DFT results

According to r2SCAN, rhombohedral SbInF$_6$ (R$\bar{3}$, #148) (remark: doubtful) has a conventional cell volume (hexagonal axes) of 394.5 Å³ and a number of formula units Z of 3.

According to PBE0, trigonal Sr$_3$Mg$_8$Sc(PO$_4$)$_8$ (P3, #143) has a unit cell volume (Z = 1) of 705.6 Å³.

According to PET-MAD-S 1.6 (machine-learned potential), tetragonal Zr$_4$Ru (I4/m, #87) has a unit cell volume of 209.2 Å³ and a number of formula units Z of 2.

At the r2SCAN level, cubic PdAsTe (P2$_1$3, #198) shows a cell volume (12 atoms) of 258.2 Å³.

At the r²SCAN+rVV10 level, hexagonal NaSnAs (P6$_3$mc, #186) shows a conventional cell volume of 161.0 Å³ and a number of atoms in the cell of 6.

According to HSE06, Ca8Pd7ThF48 (R-3) has a unit cell volume (hexagonal axes, Z = 3) of 3155 Å³ and a volume per atom of 16.43 Å³.

At the LDA+U level, orthorhombic ordered Cd$_{0.5}$Zn$_{0.5}$O (Cmmm, #65) shows a unit-cell volume (16 atoms) of 225.0 Å³ and a volume per atom of 14.06 Å³.

At the PBEsol level, trigonal Fr$_2$HfH$_6$ (P$\bar{3}$m1, #164) shows a volume of the unit cell (Z = 1) of 173.0 Å³.

At the PET-OMat-S (machine-learned potential) level, rhombohedral ScB$_4$P$_5$ (R3m, #160) shows a unit cell volume (hexagonal axes, Z = 3) of 405.6 Å³.

According to r2SCAN, monoclinic Sr$_6$S$_5$Se (C2/m, #12) has a cell volume of 674.9 Å³ and a number of atoms in the cell of 24.

According to r2SCAN, trigonal K$_2$NiF$_6$ (P$\bar{3}$m1, #164) has a unit cell volume (Z = 3) of 381.5 Å³.

At the SevenNet-0 (machine-learned potential) level, trigonal Ca$_2$PbF$_6$ (P$\bar{3}$m1, #164) shows a cell volume (9 atoms) of 136.6 Å³.

According to r2SCAN, trigonal PdBe$_2$B (P$\bar{3}$m1, #164) has a volume of the unit cell (Z = 1) of 39.96 Å³ and a volume per atom of 9.990 Å³.

At the r²SCAN+D4 level, tetragonal Cu$_2$CdO$_4$ (I4$_1$/amd, #141) shows a unit-cell volume of 336.5 Å³ and a number of formula units Z of 4.

According to rVV10, triclinic SbAs$_3$O$_4$F$_4$ (P1, #1) has a unit cell volume (Z = 1) of 201.9 Å³.

At the MACE-MPA-0 (machine-learned potential) level, tetragonal ordered Ti$_4$Mo$_{0.5}$W$_{0.5}$Co$_3$ (I4/mmm, #139) shows a conventional cell volume of 444.3 Å³, a number of atoms in the cell of 32 and a volume per atom of 13.88 Å³.

At the PBE level, cubic PbSrHfTiO$_6$ (F$\bar{4}$3m, #216) shows a conventional cell volume of 530.7 Å³, a number of atoms in the cell of 40 and a volume per atom of 13.27 Å³.

According to r2SCAN, cubic VRu$_3$ (Pm$\bar{3}$m, #221) has a volume of the unit cell of 53.80 Å³, a number of formula units Z of 1 and a volume per atom of 13.45 Å³.

According to PET-MAD-S 1.6 (machine-learned potential), YAgSe2 (C2/m) has a volume of the conventional unit cell (Z = 4) of 420.2 Å³ and a volume per atom of 26.26 Å³.

According to r2SCAN, monoclinic HgZn$_4$Ga$_{16}$Ge$_3$As$_{24}$ (P2, #3) has a unit cell volume of 1097 Å³ and a number of atoms in the cell of 48.

According to PBEsol, Fe2S3N (Pm) has a cell volume (6 atoms) of 69.39 Å³.

At the PET-OMat-S (machine-learned potential) level, L12 Pt3Pb (Pm-3m) shows a cell volume V (4 atoms) of 70.34 Å³.

At the PET-OMAD-S (machine-learned potential) level, β-La shows a unit cell volume of 135.0 Å³ and a number of atoms in the cell of 4.

According to r²SCAN+U, orthorhombic FeAsO$_4$ (Pmn2$_1$, #31) has a conventional cell volume of 133.3 Å³, a number of formula units Z of 2 and a volume per atom of 11.11 Å³.

At the PET-OMat-S (machine-learned potential) level, monoclinic Hf$_2$PdSi$_2$ (C2/m, #12) shows a cell volume (20 atoms) of 335.0 Å³.

According to r2SCAN, orthorhombic Fe$_2$Ga$_2$Ge$_3$ (Amm2, #38) has a conventional cell volume (154 atoms) of 2735 Å³.

At the HSEsol level, tetragonal Ir$_4$PdPt$_3$ (I4/mmm, #139) shows a unit cell volume of 226.9 Å³ and a number of formula units Z of 2.

At the LDA level, tetragonal VAu$_3$ (P4/mmm, #123) (remark: not the ground state; doubtful) shows a cell volume of 62.15 Å³, a number of atoms in the cell of 4 and a volume per atom of 15.54 Å³.

At the SevenNet-l3i5 (machine-learned potential) level, orthorhombic MgNb$_2$O$_5$ (Cmcm, #63) shows a unit cell volume (32 atoms) of 406.2 Å³ and a volume per atom of 12.69 Å³.

According to PBEsol, Li2HfF6 (P-31m) has a unit cell volume of 97.80 Å³, a number of atoms in the cell of 9 and a volume per atom of 10.87 Å³.

At the RPBE level, cubic BaPbLaPO$_6$ (F$\bar{4}$3m, #216) shows a unit-cell volume (Z = 4) of 573.3 Å³.

At the r²SCAN+rVV10 level, SrZn2O3 (Immm) shows a cell volume V of 146.0 Å³ and a number of formula units Z of 2.